Simulation summary

r²SCAN predicts that YBiTe (P4/nmm) has a unit cell volume (Z = 2) of 180.1 Å³. r2SCAN+D4 gives KCu₃S₂ (C2/m) a unit cell volume of 418.6 Å³ and a number of formula units Z of 4. PET-OMat-S (machine-learned potential) gives MgCuO₂ (Amm2) a cell volume of 89.32 Å³ and a number of atoms in the cell of 8. r²SCAN predicts that Ga₂AlBSb₄ (P4̄2m) has a cell volume V (Z = 1) of 208.6 Å³.